cubic Laves phase NbCr2 | MS-B86bl | unit cell volume (24 atoms) 326.6 Å³
Fe6InSi in R-3m | PET-OMat-S (machine-learned potential) | cell volume (hexagonal axes) 294.0 Å³ | number of atoms in the cell 24
Y2PdSi3 in P6/mmm | r2SCAN meta-GGA | volume of the unit cell (12 atoms) 233.4 Å³
Ba2ZrTiO6 in Fm-3m | r2SCAN meta-GGA | cell volume V (40 atoms) 549.6 Å³ | volume per atom 13.74 Å³